Within DFT-PBE, h-scandium mononitride [P63/mmc, no. 194] is found to have a cell volume V (Z = 2) of 54.09 Å³.

As1 Ga4 P3 [P-4m2, no. 115] was studied in SevenNet-l3i5 (machine-learned potential), where its cell volume V equals 171.7 Å³ and its number of atoms in the cell equals 8.

Within PET-MAD-S 1.6 (machine-learned potential), Ag2CuSn [P21/m] is found to have a cell volume V (Z = 2) of 138.5 Å³.

Pb3Cd2S5 [I4/mmm] was studied in DFT (LDA), where its cell volume V equals 452.7 Å³ and its number of atoms in the cell equals 20.